Calculated properties

| formula | space group | functional | mean electron effective mass [electron masses] |
|---|---|---|---|
| radium mercury fluoride Ra2HgF6 | Immm, No. 71 | r²SCAN | 0.69 |
| Pd2P2O7 | C2/m | r²SCAN | 1.10 |
| Mo2NCl7 | P-1, No. 2 | r2SCAN+U+rVV10 | 7.10 |
| Cd2ZnSeTe2 | I-4m2, No. 119 | TASK | 0.14 |